formula & space group & method & result \\
\hline
rubidium silver titanium telluride (RbAgTiTe$_{3}$) & P2$_{1}$/m & r²SCAN+rVV10 & cell volume (Z = 2) 362.3 Å³ \\
calcium aluminum oxide (CaAl$_{2}$O$_{4}$) & Cmcm & DFT-r2SCAN & cell volume 265.8 Å³; number of atoms in the cell 28 \\
copper manganese antimonide (Cu$_{2}$MnSb) & R$\bar{3}$m & DFT-r2SCAN & cell volume (hexagonal axes) 190.8 Å³; number of atoms in the cell 12 \\
MgNiSiO$_{4}$ & Imma & r²SCAN+U & cell volume (28 atoms) 261.5 Å³ \\